Calculated properties

1. Sn2Ni6B in Fm-3m: r²SCAN elastic tensor component C11 253 GPa, elastic tensor component C12 149 GPa, elastic tensor component C44 53.3 GPa
2. Fe3MnSr4O12 in Im-3m: r²SCAN+U elastic tensor component C11 281 GPa, elastic tensor component C12 98.7 GPa, elastic tensor component C44 112 GPa